Computed values

Sr2MnTiO5 (Ima2) / r2SCAN+U and HSE06 / ε(0) 38
BaAu4In4 (P42/nmc) / r²SCAN / unscreened Drude plasma frequency ħω_p 4.77 eV / minimum unscreened ħω_p over polarizations 4.24 eV / lowest plasmon energy ħω_pl 9.81 eV / localised surface plasmon Q factor (−ε1/ε2) for 633 nm light 0.51 / solar absorptance at zero transmittance 29 % / visible transmittance T_vis at a film thickness of 10 nm 23 %
CdZn4Se4Te (Cm), on the lattice of MgZn4Se4Te / GGA-PBEsol / lowest optical-branch frequency at the BZ center (negative for an imaginary mode) 43.87 cm-1
C12H8N4O9 (P-1) / r2SCAN+rVV10 / C 2p electron count per atom (filled states) 2.5 / VBM-referenced center of mass of the occupied C 2p partial DOS -5.26 eV / H 1s electron count per atom (filled states) 0.6 / VBM-referenced center of mass of the occupied H 1s partial DOS -6.49 eV / O 2p electron count per atom (filled states) 4.5 / VBM-referenced center of mass of the occupied O 2p partial DOS -3.46 eV
NiMoN2 (P63/mmc), double counting: fixed, bands: r2scan, kelvin: 600 / r2SCAN+DMFT at 600 K with a fixed double counting / smaller of the magnetic-ion shares of the valence and conduction band edge states in DMFT, taken as 0 when no gap exists or a wide band sets it 0.00 %
Mo4B2SnGe (P-6m2) / SCAN / volume 14 Å^3/atom
CsRbSi2H4 (P1) / HSE06 (remark: doubtful: it includes the strain energy of another functional's geometry) / E_mix (ref. RbSiH2 and CsSiH2, both C2) 2.450 meV/atom
YOF (P21/c), F(O) / HSE06 (remark: further charges may be stable) / (1+/1-) level relative to the valence band maximum 5.63 eV / (1+/1-) level's depth below the conduction band minimum 1.02 eV
TlScSe2 (R-3m) / HSE06 + SOC / undoped a-axis Seebeck coefficient at 600 K 171 μV K⁻¹ / undoped a-axis Seebeck coefficient at 900 K 72 μV K⁻¹ / thermopower S (undoped, c direction, 600 K) 547 μV K⁻¹ / thermopower S (undoped, c direction, 900 K) 392 μV K⁻¹
amorphous As50Te50 / a learned potential / ρ 5.332 g/cm³ / total atomic number density 31.710 atoms/nm³ / ⟨CN⟩ 2.639
Sc2GeSe (R-3m) / r²SCAN / net magnetic moment μ 0.0 μ_B/atom
Tm3Os (Pnma) / r²SCAN (remark: 4f levels left out) / calculated electronic band gap 0.0 eV
K2AgF5 (C2/c) / r²SCAN / minimum Ag–F interatomic distance 2.06 Å / minimum K–F interatomic distance 2.62 Å
Bi3MgZn2O8 (P-1) / r²SCAN / lowest of the three principal plasma energies 0.86 eV / intermediate principal plasma energy normalized to the largest 0.85 / solar absorption efficiency of a flat surface 83 % / light transmittance τv of a layer of thickness 10 nm under daylight illumination 79 % / localised surface plasmon Q factor (−ε1/ε2) for 633 nm light 0.00 / reflectance at 633 nm 16 %
body-centered cubic V(100)/tetragonal Hf3Te2(001) junction / r2SCAN+rVV10 / separation work 1.49 J/m2 / shortest distance across the interface 2.62 Å / contact potential Vc -0.0655 eV
MgZn4S3Se2 (R3m) / PET-OMAD-S (machine-learned potential) / bulk modulus 66 GPa
Co3Al (Fm-3m) / r²SCAN / net magnetic moment μ 1.2 μ_B/atom
C12H19Ga (P-1) / r2SCAN+rVV10 / G-modulus 6.0 GPa / E 15.1 GPa / Poisson's ratio ν 0.26 / mass density 1.40 g/cm³ / modulus of hydrostatic compression 10.3 GPa / universal anisotropy factor AU 0.36
Na4VSe4 (P42/nmc) / r2SCAN+rVV10 / site-resolved magnetic moment (V) 0.98 μ_B
YP5O14 (C2/c) / r2SCAN shifted to the HSE06 gap / static refractive index n(0) 1.59 / high-frequency relative permittivity 2.54 / refractive index at 589 nm 1.61 / static electronic birefringence 0.027 / birefringence (λ = 589 nm) 0.029 / Abbe number Vd 80
SrCoO3 (Cmc21) / r2SCAN+U / density of states at the Fermi level 0.099 per eV per atom
ScZr5 (Cmmm) / r²SCAN / volume 23 Å^3/atom
PbY2IrO8 (Cmmm) / r²SCAN / volume magnetization μ0M 0.070 T / degree of spin polarisation at the Fermi energy 98 %
Li3Np2PuSe6 (C2/m) / HSE06 / calculated direct band gap 1.59 eV